First-principles data

DFT-r2SCAN gives VMnRuAl (space group P4mm) a ħω_p (intraband, unscreened) of 3.33 eV, a lowest bare plasma energy over all polarisations of 1.58 eV, a lowest plasmon energy of 19.32 eV, an absorptance averaged over the solar spectrum in the opaque limit of 45 %, a daylight transmission at 10 nm thickness of 17 % and a width of the photon-energy range with hyperbolic dispersion of 0.00 eV.